When Co2MgY3 (P4/mmm, no. 123) is calculated with r2SCAN, the Drude plasma frequency is 3.62 eV, the v_F,rms is 5.10 ×10⁵ m/s, the resistivity–mean free path product (ρλ) is 21.0 ×10⁻¹⁶ Ω m², the plasma frequency along the direction where it is lowest is 3.21 eV, the largest principal plasma frequency is 3.81 eV and the resistivity–mean free path product along the best axis is 18.8 ×10⁻¹⁶ Ω m².